Simulation summary

a learned potential, harmonic, on a structure that the potential relaxed and DFT didn't predicts that LiNb₃ (Cmme) has an edge ratio ν_high/ν_low of the lowest-lying vibrational band gap predicted by an ML potential (1 for a gapless spectrum) of 1, a zero-point vibrational energy (ZPVE) from a machine-learning interatomic potential of 31.9 meV atom⁻¹ and a S_vib (298 K, MLIP) of 132.4 J/(mol K).
DFT (r2SCAN) gives LaY₂Ni₃In₃ (Amm2) an energy above the convex hull of 24 meV atom⁻¹, a crystal binding energy relative to isolated atoms of 4.23 eV per atom, a DOS at EF of 0.73 per eV per atom, a γ_bare of 15.39 mJ/(mol K²) and a mass per unit volume of 7.45 g cm⁻³.
DFT (r2SCAN) gives La₅Au₃ (C2/m) an energy above the convex hull of 49 meV atom⁻¹, a crystal binding energy relative to isolated atoms of 4.39 eV per atom, a DOS at EF of 1.07 per eV per atom, a γ_bare of 20.08 mJ/(mol K²), a mass per unit volume of 8.85 g cm⁻³ and a ΔHf (incl. SOC) of -0.678 eV per atom.
DFT (r2SCAN) gives MgHf2Pt2 (P4/mbm) an energy above the convex hull of 42 meV atom⁻¹, a crystal binding energy relative to isolated atoms of 6.12 eV per atom, a DOS at EF of 0.63 per eV per atom, a γ_bare of 7.45 mJ/(mol K²), a mass per unit volume of 13.45 g cm⁻³ and a ΔHf (incl. SOC) of -0.961 eV per atom.
PBEsol+DMFT gives Cr₃Ge (P6₃/mmc) an electronic specific heat coefficient Cel/T of 12.048 mJ/(mol K²).
DFT (r2SCAN) predicts that Hf₂IrPt (Cmcm) has an energy above the convex hull of 66 meV atom⁻¹, a crystal binding energy relative to isolated atoms of 7.45 eV per atom, a DOS at EF of 0.49 per eV per atom, a γ_bare of 4.60 mJ/(mol K²), a mass per unit volume of 16.87 g cm⁻³ and a ΔHf (incl. SOC) of -1.065 eV per atom.
r2SCAN+rVV10 predicts that Ba₂IrBiN (P4/mmm) has an energy above the convex hull of 60 meV atom⁻¹, a crystal binding energy relative to isolated atoms of 4.69 eV per atom, a DOS at EF of 0.32 per eV per atom, a γ_bare of 3.75 mJ/(mol K²), a mass per unit volume of 8.24 g cm⁻³ and a ΔHf (incl. SOC) of -0.813 eV per atom.
PBEsol+DMFT gives HfZr₂CoNi₂Al₃ (Amm2) (biaxially strained by +2% in the (001) plane, cell otherwise fixed) an electronic specific heat coefficient Cel/T of 16.542 mJ/(mol K²).
PBEsol+DMFT predicts that SmNi₂P₂ (Fmmm) (+3% isotropic strain within the (001) plane) has an electronic specific heat coefficient Cel/T of 4.555 mJ/(mol K²).
DFT (r2SCAN) predicts that YZrCo2Al (Imm2) has an energy above the convex hull of 121 meV atom⁻¹, a crystal binding energy relative to isolated atoms of 4.86 eV per atom, a DOS at EF of 0.58 per eV per atom, a γ_bare of 6.80 mJ/(mol K²) and a mass per unit volume of 6.21 g cm⁻³.
r2SCAN+rVV10 predicts that ordered BaAs₀.₅P₀.₅ (Cm) has a vibrational entropy S_vib at T = 50 K of 13.8 J/(mol K), a vibrational entropy S_vib at T = 100 K of 35.2 J/(mol K), a vibrational entropy S_vib at T = 200 K of 64.8 J/(mol K), a vibrational entropy S_vib at T = 298 K of 83.6 J/(mol K), a vibrational entropy S_vib at T = 600 K of 117.8 J/(mol K) and a vibrational entropy S_vib at T = 1000 K of 143.0 J/(mol K).
PBEsol+DMFT gives TaW2Mo (Immm) an electronic specific heat coefficient Cel/T of 3.748 mJ/(mol K²).
DFT (r2SCAN) predicts that Mg2AuZn6 (C2/m) has an energy above the convex hull of 30 meV atom⁻¹, a crystal binding energy relative to isolated atoms of 1.91 eV per atom, a DOS at EF of 0.22 per eV per atom, a γ_bare of 4.77 mJ/(mol K²), a mass per unit volume of 7.27 g cm⁻³ and a ΔHf (incl. SOC) of -0.178 eV per atom.
PBEsol+DMFT predicts that Ni₂AgAl₃ (P4/mmm) has an electronic specific heat coefficient Cel/T of 4.398 mJ/(mol K²).
DFT (r2SCAN) predicts that Hf₂ZrSe (Cmcm) has an energy above the convex hull of 80 meV atom⁻¹, a crystal binding energy relative to isolated atoms of 5.93 eV per atom, a DOS at EF of 0.48 per eV per atom, a γ_bare of 4.52 mJ/(mol K²), a mass per unit volume of 10.81 g cm⁻³ and a ΔHf (incl. SOC) of -0.696 eV per atom.
DFT (r2SCAN) predicts that Sr₂AlNbO₆ (Fm3̄m) has a vibrational entropy S_vib at T = 50 K of 11 J/(mol K), a vibrational entropy S_vib at T = 100 K of 48 J/(mol K), a vibrational entropy S_vib at T = 200 K of 130 J/(mol K), a vibrational entropy S_vib at T = 298 K of 199 J/(mol K), a vibrational entropy S_vib at T = 600 K of 349 J/(mol K) and a vibrational entropy S_vib at T = 1000 K of 471 J/(mol K).
DFT (r2SCAN) predicts that EuF₃ (Pnma) has a Cv(50 K) of 15.2 J/(mol K), a Cv(100 K) of 43.6 J/(mol K), a Cv(200 K) of 75.6 J/(mol K), a Cv(298 K) of 87.2 J/(mol K), a Cv(600 K) of 96.4 J/(mol K) and a Cv(1000 K) of 98.4 J/(mol K). Experiment gives EuF3 (Pnma) a heat capacity of 98 J/(mol K).
PBEsol+DMFT gives MnCo5P (P4/mmm) an electronic specific heat coefficient Cel/T of 50.778 mJ/(mol K²).
DFT (r2SCAN) gives Co₂TaGa (P6₃/mmc) an energy above the convex hull of 137 meV atom⁻¹, a crystal binding energy relative to isolated atoms of 5.30 eV per atom, a DOS at EF of 0.28 per eV per atom, a γ_bare of 2.60 mJ/(mol K²), a mass per unit volume of 11.34 g cm⁻³ and a ΔHf (incl. SOC) of -0.233 eV per atom.
PBEsol+DMFT gives WRuCu (I4mm) an electronic specific heat coefficient Cel/T of 8.046 mJ/(mol K²).
DFT (r2SCAN) gives ScVB₄ (P6/mmm) an absolute entropy at 298.15 K of 60.72 J/(mol K).
DFT (r2SCAN) predicts that CaZn₁₂ (I4/mmm) has an energy above the convex hull of 46 meV atom⁻¹, a crystal binding energy relative to isolated atoms of 1.67 eV per atom, a DOS at EF of 0.23 per eV per atom, a γ_bare of 7.2 mJ/(mol K²) and a mass per unit volume of 6.86 g cm⁻³.
DFT (r2SCAN) predicts that Ti₂Pd₉Cu (P4/mmm) has an energy above the convex hull of 7 meV atom⁻¹, a crystal binding energy relative to isolated atoms of 4.66 eV per atom, a DOS at EF of 0.57 per eV per atom, a γ_bare of 16.2 mJ/(mol K²) and a mass per unit volume of 10.59 g cm⁻³.
DFT (r2SCAN) gives ordered Hf₀.₅Zr₀.₅CoH₃ (Amm2) an energy above the convex hull of 0.0 meV atom⁻¹, a crystal binding energy relative to isolated atoms of 3.97 eV per atom, a DOS at EF of 0.27 per eV per atom, a γ_bare of 3.15 mJ/(mol K²), a mass per unit volume of 8.34 g cm⁻³ and a ΔHf (incl. SOC) of -0.419 eV per atom.